Computed values

| formula | space group | system | theory | remark | result |
|---|---|---|---|---|---|
| Al2NP | R3m | -3% biaxial strain in the (0001) plane | HSE06 | - | energy relative to the unstrained structure 22.63 meV per atom; average in-plane normal stress (+ tensile, − compressive) -7.882 GPa |
| SrCaFe(PO4)2 | P-1 | - | r²SCAN+U | - | C44 42.7 GPa; C55 41.6 GPa; C66 28.8 GPa; C14 8.0 GPa; C15 13.5 GPa; C16 6.1 GPa |
| C2H5BrN6PbS | P21/c | - | HSE06 | - | theoretical energy band gap 4.0 eV |
| stannite Cu2CdSiTe4 | I-42m | - | r²SCAN+rVV10 | - | specific heat capacity at 300 K 0.246 J/g·K |
| DyPdPb | P-62m | - | r²SCAN | - | Fermi-level density of states 0.29 per eV per atom |
| Ca2TaWO6 | P21/m | - | HSE06 | - | largest absolute integrated magnetization in any W atomic sphere 1.27 μ_B |
| In2Ti2O7 | C2/m | Ti vacancy, in the growth that favours it most | r²SCAN with HSE06 band edges | further charges may be stable | defect formation energy at the valence band maximum (q = -2) 11.20 eV; defect formation energy at the valence band maximum (q = -3) 14.61 eV; defect formation energy at the valence band maximum (q = -4) 17.49 eV |
| SnP2S7 | C2 | - | HSE06+D3 | - | magnetic moment per atom 0.0 μB per atom |
| CaPt2O4 | P42/mmc | - | r²SCAN | - | worst-axis ρ0λ 19.1 ×10⁻¹⁶ Ω m²; degree of transport spin polarisation -9 % |
| K3Mg2PuCl9 | P-3m1 | - | r²SCAN+U | - | mean Bader basin volume V_Bader of K 23.7 Å³; mean Bader basin volume V_Bader of Mg 5.5 Å³; mean Bader basin volume V_Bader of Pu 23.8 Å³; mean Bader basin volume V_Bader of Cl 33.9 Å³ |
| Co2NiAg | I4/mmm | (100) surface, 5.4 Å film | HSE06 | doubtful: it includes the strain energy of another functional's geometry | E_surf 1.1 J m⁻² |
| SrYF5 | C2/c | self-trapped hole | r²SCAN | - | self-trapping energy 1.85 eV; height of the level above the top of the valence band 4.70 eV; strain energy of the distorted lattice 2.85 eV |
| Ca3CoC4 | C2/m | - | LDA | - | formation energy per atom 0.0 eV atom⁻¹ |
| Cs3Au3P2 | R-3m | - | r²SCAN+rVV10 | - | atomic volume 31 Å³/atom |
| RuPtGaAl | F-43m | - | r²SCAN | - | atomic volume 14 Å³/atom |
| InP (indium phosphide) | - | point defect C_{P} | HSE06 | - | magnetic moment (q = -1) 0 μ_B |
| Ti2Rh3Pt3 | Pmmm | - | r²SCAN | - | unscreened plasma frequency 4.78 eV; vF,rms 4.67 ×10⁵ m/s; product of resistivity and mean free path 10.7 ×10⁻¹⁶ Ω m²; minimum plasma frequency 4.20 eV; largest intraband plasma frequency 5.16 eV; ρ × λ (best axis) 9.31 ×10⁻¹⁶ Ω m² |
| Cu2Zn2Ge3I12 | C2/m | - | r²SCAN+rVV10 | - | formation energy per atom -0.4 eV atom⁻¹ |
| ThSb | Pm-3m | - | r²SCAN+rVV10 | - | unscreened plasma frequency 3.72 eV; vF,rms 5.44 ×10⁵ m/s; product of resistivity and mean free path 20.2 ×10⁻¹⁶ Ω m²; degree of transport spin polarisation 17 % |
| Cs2PdI2Br4 | I4/mmm | - | r²SCAN+rVV10 | - | rms vibrational amplitude of cesium in the c direction at 298 K 0.158 Å; square root of the mean-square displacement (MSD) of Cs along an axis normal to c at 298 K 0.189 Å; rms vibrational amplitude of palladium in the c direction at 298 K 0.129 Å; square root of the mean-square displacement (MSD) of Pd along an axis normal to c at 298 K 0.127 Å; rms vibrational amplitude of iodine in the c direction at 298 K 0.146 Å; square root of the mean-square displacement (MSD) of I along an axis normal to c at 298 K 0.169 Å |
| In2AlN3 | Cmc21 | - | r²SCAN shifted to the HSE06 gap | - | theoretical energy difference ΔE (absorption onset minus band gap) 0.03 eV; direct optical absorption onset E_onset at 10 μm⁻¹ 3.06 eV; direct absorption coefficient at 589 nm 1.4 per μm; theoretical maximum power conversion efficiency of a 0.5 μm thick solar cell from direct absorption 20.5 % |
| Na2CaP4O12 | P4/nbm | - | r²SCAN | - | wavenumber of the highest-lying longitudinal polar phonon 1354 cm-1 |
| Cu2PdTe2Se | C2/m | - | r²SCAN | - | unscreened Drude plasma energy 2.40 eV; unscreened plasma energy (minimum over polarisation directions) 1.02 eV; energy of the lowest-lying plasmon 16.42 eV; plasmonic figure of merit −ε′/ε″ at 633 nm 0.45; solar absorptance αs (opaque) 46 %; visible light transmission (VLT) through a 10 nm film 41 % |
| Mn2CoAl | F-43m | -3% biaxial strain in the (110) plane | r²SCAN+rVV10 | doubtful: the run may have ended in a false, metastable or unconverged electronic or spin state | maximum local spin moment 3.609 μ_B |